Os2MgO6 (Pnn2, #34)
functional: hybrid DFT (HSE06)
unit cell volume: 205.0 Å³
number of formula units Z: 2

ScYH2Br4 (Pm, #6)
functional: r2SCAN+rVV10
cell volume V (8 atoms): 165.4 Å³
volume per atom: 20.68 Å³

V2B (I4/mcm, #140)
functional: DFT (PBE)
conventional cell volume (12 atoms): 126.4 Å³

silver(I) phosphide (Pmm2, #25)
functional: DFT (r2SCAN)
volume of the conventional unit cell (Z = 1): 68.36 Å³

CaSr3N2Cl2 (Cm, #8)
functional: hybrid DFT (HSE06)
volume of the conventional unit cell: 352.6 Å³
number of formula units Z: 2

Al2In2N3As (Cm, #8)
functional: hybrid DFT (HSE06)
unit cell volume (16 atoms): 247.7 Å³

AgRh2Ru3 (P3m1, #156)
functional: optB88-vdW
volume of the conventional unit cell (Z = 1): 87.62 Å³
volume per atom: 14.60 Å³

BaSnSb2 (I4/mcm)
functional: DFT (r2SCAN)
unit-cell volume (16 atoms): 548.3 Å³

LiNbO3-type ReLiO3
functional: PET-OMat-S (machine-learned potential)
unit-cell volume (hexagonal axes, Z = 6): 310.0 Å³

TlAs2O6 (P-31m, #162)
functional: r2SCAN+rVV10
volume of the unit cell: 225.5 Å³
number of atoms in the cell: 18
volume per atom: 12.53 Å³

BiAgCa (P6_3mc, #186)
functional: DFT (r2SCAN)
unit cell volume: 159.7 Å³
number of atoms in the cell: 6

Ge5SnSiC5 (Pm, #6)
functional: DFT (PBEsol)
unit cell volume (12 atoms): 166.7 Å³

rubidium tellurate (I4/mmm, #139)
functional: DFT (r2SCAN)
unit cell volume (Z = 2): 226.0 Å³

Hg6SeSTe4 (Cm, #8)
functional: Stillinger-Weber (force field)
volume of the conventional unit cell (24 atoms): 747.2 Å³

Mg2CaNAs (P4/mmm, #123)
functional: PET-OMAD-S (machine-learned potential)
cell volume: 84.48 Å³
number of atoms in the cell: 5

delta-niobium(III) nitride
functional: PET-MAD-S 1.6 (machine-learned potential)
cell volume: 86.33 Å³
number of formula units Z: 4

NbCs2OCl5 (I4mm, #107)
functional: r2SCANh
cell volume V (18 atoms): 548.6 Å³

gamma-CuTi-type AgTi
functional: DFT (PBE)
volume of the unit cell (Z = 2): 69.81 Å³

Mn3FePt2Al6 (I4mm)
functional: DFT (PBEsol)
cell volume: 305.3 Å³
number of atoms in the cell: 24

ScTi2Ga4 (I4/mmm)
functional: DFT (r2SCAN)
unit-cell volume: 235.5 Å³
number of formula units Z: 2
volume per atom: 16.82 Å³

AlCd2CuSe4 (I-42m, #121)
functional: DFT (PBEsol)
unit cell volume: 391.9 Å³
number of formula units Z: 2

dysprosium orthovanadate (I4_1/amd, #141)
functional: DFT (PBEsol)
volume of the conventional unit cell (Z = 4): 315.8 Å³

CsInMo2O8 (P-3m1)
functional: DFT (r2SCAN)
conventional cell volume (Z = 1): 242.9 Å³

Rh2CoSc5 (Pbam, #55)
functional: DFT (r2SCAN)
unit cell volume (Z = 2): 288.5 Å³

magnesium selenide (Cmc2_1, #36)
functional: DFT (LDA)
cell volume V (8 atoms): 202.6 Å³

lanthanum diantimonide (P2_1/c, #14)
functional: DFT (PBEsol)
unit cell volume (Z = 4): 352.2 Å³
volume per atom: 29.35 Å³

BaAgAs (P63/mmc)
functional: DFT (PBE)
volume of the unit cell: 170.0 Å³
number of atoms in the cell: 6
volume per atom: 28.34 Å³

GaLaCaGe (Amm2, #38)
functional: vdW-DF3-opt1
cell volume V: 204.0 Å³
number of atoms in the cell: 8

InBGaAl2As5 (R3m, #160)
functional: PET-OMAD-S (machine-learned potential)
cell volume V (hexagonal axes, Z = 3): 659.7 Å³

C7H6Cl4N2O2 (Cc)
functional: HSE06+D3
volume of the conventional unit cell: 1123 Å³
number of formula units Z: 4
volume per atom: 13.37 Å³

scandium(III) fluoride (Pnma, #62)
functional: DFT (r2SCAN)
volume of the unit cell (16 atoms): 170.2 Å³
volume per atom: 10.64 Å³

Cd2GeO4 (C2/m)
functional: DFT (r2SCAN)
cell volume (14 atoms): 163.2 Å³